First-principles data

Formula  Symmetry  Case  Method  Result
LaScS3  Pnma  at 300 K  r²SCAN  lattice thermal conductivity 2.4 W m-1 K-1; isotopically pure lattice thermal conductivity 2.5 W m-1 K-1; lattice thermal conductivity κ<sub>L</sub> for 100 nm grains 1.8 W m-1 K-1; thermal diffusivity α (lattice only) 1.5 mm²/s; heat capacity at constant volume (C<sub>v</sub>) 1.66 MJ/(m³ K); heat-capacity-weighted relative anharmonic linewidth (% of phonon frequency) 2.1
ordered GeTe<sub>0.5</sub>Se<sub>0.5</sub>  Pm, No. 6  -  HSE06+SOC  Seebeck coefficient S (undoped, DOS scattering, 300 K) 200 μV/K; Seebeck coefficient S (undoped, DOS scattering, 600 K) 118 μV/K; Seebeck coefficient S (undoped, DOS scattering, 900 K) 72 μV/K